Simulation summary

When In₂MnS₆Zr₂ (C2/m) is calculated with r2SCAN meta-GGA (remark: has imaginary modes; without LO-TO splitting), the maximum zone-center phonon frequency (no LO-TO splitting) is 320 cm^-1.
When MgZr2In (I4/mmm) is calculated with r2SCAN meta-GGA, the Drude plasma energy ħΩ_p is 3.18 eV, the root-mean-square Fermi velocity is 3.43 ×10⁵ m/s, the λ × ρ_0 is 18.1 ×10⁻¹⁶ Ω m², the lowest plasma frequency ω_p is 2.59 eV, the maximum Drude plasma frequency is 3.43 eV and the resistivity × MFP along the best axis is 15.5 ×10⁻¹⁶ Ω m².
We ran r2SCAN meta-GGA on Mg₂N₃Ta (C2/c) and found that its phonon free energy at 50 K is 76 meV/atom, its phonon free energy at 100 K is 75 meV/atom, its phonon free energy at 200 K is 69 meV/atom, its phonon free energy at 298 K is 56 meV/atom, its phonon free energy at 600 K is -18 meV/atom and its phonon free energy at 1000 K is -170 meV/atom.
When ClHOTh (R3̄m) is calculated with r²SCAN+D4, the lowest zone-centre optic mode frequency (negative when imaginary) is 65.55 cm^-1, the ⟨ε_∞⟩ is 4.198, the long-wavelength index of refraction (isotropic average) is 2.049 and the double refraction (n_e − n_o) is -0.243.